| compound | space group | functional | result |
|---|---|---|---|
| orthorhombic GaInS4Sr | I222, orthorhombic | HSE06 | volume of the conventional unit cell (14 atoms) 353.0 Å³ |
| orthorhombic Li2Mg | Cmcm, orthorhombic | BLYP | volume of the conventional unit cell (12 atoms) 248.2 Å³ |
| monoclinic CaCoN | P21/c, monoclinic | r2SCAN | volume of the conventional unit cell (12 atoms) 163.4 Å³ |
| rhombohedral SeTe3Zn4 | R3m, rhombohedral | PET-MAD-S 1.6+D3(BJ) (machine-learned potential) | volume of the conventional unit cell (hexagonal axes, 24 atoms) 637.0 Å³ |
| trigonal AgBr6SrY | P-31c, trigonal | r2SCAN+rVV10 | volume of the conventional unit cell (Z = 2) 586.3 Å³ |
| monoclinic Ge2Sc2SeTe4 | Cm, monoclinic | MACE-MPA-0 (machine-learned potential) | volume of the conventional unit cell (Z = 2) 516.2 Å³ |
| CsSi2(NH)(NH2)N2 | P21 | r2SCAN+rVV10 | volume of the conventional unit cell 233.0 Å³; number of formula units Z 2 |
| cubic Ba4SeTe3 | Pm-3m, cubic | PBEsol | volume of the conventional unit cell 322.3 Å³; number of formula units Z 1; volume per atom 40.29 Å³ |